Calculated properties

When Cu$_{2}$RuO$_{5}$ in #15 is calculated with r2SCAN, the unit cell volume (32 atoms) is 313.0 Å³. We ran PET-MAD-S 1.6 (machine-learned potential) on K$_{3}$Na$_{3}$AsP$_{2}$H$_{3}$ in #146 and found that its unit cell volume (hexagonal axes, 36 atoms) is 833.0 Å³. We ran r2SCAN on Y$_{5}$LuRu$_{4}$Ni$_{2}$ in #139 and found that its unit cell volume is 460.0 Å³ and its number of atoms in the cell is 24. We ran PBEsol on LiBa$_{2}$SbO in #123 and found that its unit cell volume is 131.7 Å³, its number of formula units Z is 1 and its volume per atom is 26.33 Å³. When Ag$_{2}$GeSTe$_{2}$ in #36 is calculated with PET-OMAD-S (machine-learned potential), the unit cell volume is 645.6 Å³ and the number of formula units Z is 4. When ZrTa$_{2}$C$_{3}$ in #71 is calculated with r2SCAN, the unit cell volume is 140.0 Å³ and the number of formula units Z is 2. We ran r2SCAN on PbB2O3F2 in P31m and found that its unit cell volume (8 atoms) is 83.68 Å³. When PbMgGe$_{2}$O$_{6}$ in #147 is calculated with r²SCAN+rVV10, the unit cell volume (Z = 2) is 247.2 Å³. When Fe$_{2}$B in #140 is calculated with PBEsol, the unit cell volume (12 atoms) is 103.4 Å³. We ran WC on Ca3Ag3SbPAs in P-6 and found that its unit cell volume (Z = 1) is 193.8 Å³. When DyTi2In4 in I4/mmm is calculated with PET-OMat-S (machine-learned potential), the unit cell volume is 308.2 Å³, the number of atoms in the cell is 14 and the volume per atom is 22.01 Å³. We ran MACE-MPA-0 (machine-learned potential) on IrAgCuAl$_{5}$ in #156 and found that its unit cell volume is 126.6 Å³ and its number of formula units Z is 1. When Rh$_{2}$CdSi in #123 is calculated with r2SCAN, the unit cell volume (Z = 1) is 57.64 Å³. We ran r2SCAN on CaWN$_{2}$ in #122 and found that its unit cell volume (Z = 4) is 222.9 Å³. When Au$_{4}$SeS in #99 is calculated with r²SCAN+D4, the unit cell volume is 142.8 Å³, the number of atoms in the cell is 6 and the volume per atom is 23.80 Å³. When Ba2SrZn in Cmm2 is calculated with BEEF-vdW, the unit cell volume (8 atoms) is 372.9 Å³. We ran PET-OMat-S (machine-learned potential) on L21 TiNi$_{2}$Ga and found that its unit cell volume is 203.5 Å³ and its number of atoms in the cell is 16. We ran r2SCAN on ScAu$_{2}$ in #74 and found that its unit cell volume is 235.9 Å³ and its number of atoms in the cell is 12. When Ag$_{40}$SnSi$_{7}$O$_{32}$ in #8 is calculated with r²SCANh, the unit cell volume is 2285 Å³ and the number of formula units Z is 2. When BaNd2Ti3O10 in P21/m is calculated with BLYP, the unit cell volume (Z = 4) is 885.8 Å³. When PtNiCr2N in P4/mmm is calculated with HISS (remark: doubtful), the unit cell volume is 63.72 Å³ and the number of formula units Z is 1. We ran r2SCAN on KZn2P2 in I4/mmm and found that its unit cell volume is 213.6 Å³ and its number of formula units Z is 2. We ran SevenNet-l3i5 (machine-learned potential) on Tl2S in P63/mmc and found that its unit cell volume is 168.5 Å³, its number of formula units Z is 2 and its volume per atom is 28.08 Å³. We ran PBEsol on Ni3SmB2 in P6/mmm and found that its unit cell volume (Z = 1) is 66.19 Å³. We ran PET-OMat-S (machine-learned potential) on zircon-type GdVO$_{4}$ and found that its unit cell volume is 341.7 Å³ and its number of atoms in the cell is 24. We ran r²SCAN+D3(BJ) on SnZnO$_{2}$ in #99 and found that its unit cell volume (4 atoms) is 67.17 Å³. When Fe2CoPt in Immm is calculated with PET-OMat-S (machine-learned potential), the unit cell volume (8 atoms) is 102.0 Å³. We ran optPBE-vdW on B$_{6}$AlInSb$_{6}$As$_{2}$ in #42 and found that its unit cell volume is 1320 Å³ and its number of formula units Z is 4. We ran PBEsol on Ba2SrZr3O9 in Cmmm and found that its unit cell volume (30 atoms) is 433.8 Å³. When CdZn$_{2}$O$_{3}$ in #156 is calculated with TM, the unit cell volume (Z = 1) is 80.01 Å³ and the volume per atom is 13.34 Å³. When B$_{3}$AsS$_{6}$ in #146 is calculated with r2SCAN, the unit cell volume (hexagonal axes, 30 atoms) is 857.7 Å³. We ran r²SCAN+U+rVV10 on MnFeCl$_{4}$ in #166 and found that its unit cell volume (hexagonal axes) is 399.4 Å³ and its number of formula units Z is 3.